Compound, Symmetry, Theory, Plasma frequency ω_p [eV], Root-mean-square Fermi velocity [×10⁵ m/s], Figure of merit ρ_0λ [×10⁻¹⁶ Ω m²], Minimum unscreened plasma frequency [eV], Maximum plasma frequency [eV], Best-axis ρλ [×10⁻¹⁶ Ω m²]
NiRhSn2, #26, DFT-r2SCAN, 3.93, 5.33, 18.7, 3.08, 4.83, 13.4